## dipotassium sodium citrate (P1̄)
r2SCAN+rVV10 shifted to the HSE06 gap results
direct absorption edge (α = 1 μm⁻¹): 6.64 eV
computed E_onset − E_g: 0.40 eV
direct absorption edge (α = 10 μm⁻¹): 7.43 eV
direct absorption coefficient at 589 nm: 0.00 per μm
ideal solar cell efficiency η (thickness L = 0.5 μm, direct absorption): 0.0 %

## Ti₃NbN₄ (Pm3̄m)
r²SCAN results
mean linear CTE at 300 K: 7.7 ppm/K
mean CLTE, 300 K to 1000 K: 9.2 ppm/K
fully quasi-harmonic thermal expansion coefficient at 300 K: 8.0 ppm/K
electronic thermal expansion coefficient α_el: 0.1 ppm/K
mean Gruneisen coefficient γ(300 K): 2.10
(∂P/∂T)_V at 300 K: 6.8 MPa/K

## Nd₂Cu₂Cd (P4/mbm)
r²SCAN results
wavelength of the reflectance dip: 460 nm
reflectance at the dip minimum: 40 %

## CsSmSiS₄ (P2₁2₁2₁), temperature: 600 K
r2SCAN+rVV10 results
frequency ω at which the normalized cumulative κ_L reaches 50%: 35 1/cm
frequency ω at which the normalized cumulative κ_L reaches 90%: 150 1/cm

## CaLa2YFe (P4/mmm)
r²SCAN results
net magnetization: 0.0 μ_B/atom

## (011̄8)-oriented MgIn₂Sn₂Sb₂ surface (R3̄m)
r²SCAN results
specific surface energy: 0.5 J m-2

## P63/mcm Hf5Al3N(0001) on P63mc CdS(10-10)
r2SCAN+rVV10 with HSE06 band edges results
remark: this method failed a lab check: a barrier's change between two metals on one substrate
n-type SBH: 0.11 eV
p-type SBH: 2.08 eV

## LiY₂Mg₂AlB₁₂ (Pmc2₁)
r²SCAN results
volume: 10 Å3/atom

## Hg₂CdO₂(SO₄) (P1̄), conduction electrons
r2SCAN + SOC results
S at carrier concentration 1e+18 cm⁻³ and T = 900 K: -552 uV/K
S at carrier concentration 1e+19 cm⁻³ and T = 900 K: -355 uV/K
S at carrier concentration 1e+20 cm⁻³ and T = 900 K: -171 uV/K

## SnS2 (Fd-3m), Cl on S's site, in the growth that favours it most
r2SCAN with HSE06 band edges results
defect formation energy with E_F halfway between the VBM and CBM: -0.23 eV

## 4H-SiC covered by amorphous HfO₁.₇₁N₀.₁₉
r2SCAN with hybrid band edges results
remark: a learned potential made the glass
ΔE_v (barrier for holes): 1.491 eV

## DyRu₄B₄ (I4₁/acd)
GGA-PBEsol results
ω_p: 2.3 eV
root mean square electron velocity on the Fermi surface: 0.16 ×10⁶ m/s
logarithmic average phonon frequency ω_log: 23 meV
Allen–Dynes root-mean-square phonon frequency ω_2: 35 meV
λ⟨(ħω)²⟩: 900 meV²
phonon energy at 50% of the integrated e-ph coupling strength λ: 21 meV

## Ni₂Ga₃ (P3̄m1)
r²SCAN results
vibrational contribution to the free energy at 50 K: 33 meV atom⁻¹
vibrational contribution to the free energy at 100 K: 30 meV atom⁻¹
vibrational contribution to the free energy at 200 K: 13 meV atom⁻¹
vibrational contribution to the free energy at 298 K: -15 meV atom⁻¹
vibrational contribution to the free energy at 600 K: -142 meV atom⁻¹
vibrational contribution to the free energy at 1000 K: -371 meV atom⁻¹

## Nb₃Mo₃AlSn (R3)
optB86b-vdW results
formation energy: -0.2 eV atom⁻¹

## Zr2TiAg (P4/mmm)
PET-MAD-S 1.6 (machine-learned potential) results
remark: doubtful: it relaxed to a cell whose proportions differ from the given one's by over 8%; without LO-TO splitting
highest Γ-point phonon frequency: 207 1/cm

## ScNi₂Sn (P6₃/mmc)
r²SCAN results
elastic constant C11: 237 GPa
elastic constant C12: 108 GPa
elastic constant C13: 81.8 GPa
elastic constant C33: 184 GPa
elastic constant C44: 52.1 GPa